Computed values

DFT (r2SCAN) run on hexagonal Ra₇H₁₂Cl₂ in P6̄ finished: cell volume V (21 atoms) = 462.2 Å³
DFT-PBEsol run on monoclinic Pb₇Se₆Te in C2/m finished: conventional cell volume (28 atoms) = 814.4 Å³
DFT (r2SCAN) run on triclinic Sn₆As₄OS in P1 finished: volume of the unit cell = 286.7 Å³, number of atoms in the cell = 12, volume per atom = 23.89 Å³
DFT (r2SCAN) run on orthorhombic Sn₂Mg₇S₁₁ in Immm finished: volume of the conventional unit cell (Z = 2) = 824.4 Å³, volume per atom = 20.61 Å³
DFT-PBEsol run on tetragonal InAu₂Pd in I4̄m2 finished: volume of the conventional unit cell (Z = 2) = 136.3 Å³
DFT-PBEsol run on Ir2RhAl8 in Immm finished: volume of the conventional unit cell = 326.9 Å³, number of atoms in the cell = 22
DFT (r2SCAN) run on Sr5Rh6O18 in Im-3 finished: cell volume (58 atoms) = 791.7 Å³
DFT-PBE run on trigonal AlIn₅As₂Sb₄ in P3m1 finished: conventional cell volume = 396.3 Å³, number of formula units Z = 1
DFT-PBEsol run on La2Rh2PdGe3 in Amm2 finished: unit cell volume (Z = 2) = 314.6 Å³, volume per atom = 19.66 Å³
HISS+SOC run on Hf3AlN2 in Immm finished: unit cell volume = 175.4 Å³, number of atoms in the cell = 12, volume per atom = 14.62 Å³
PET-OMAD-S (machine-learned potential) run on orthorhombic Zn₄Pd in Immm finished: unit cell volume = 138.4 Å³, number of formula units Z = 2
SevenNet-0 (machine-learned potential) run on hexagonal ZrBaTe₃ in P6₃/mmc finished: unit cell volume (Z = 2) = 344.4 Å³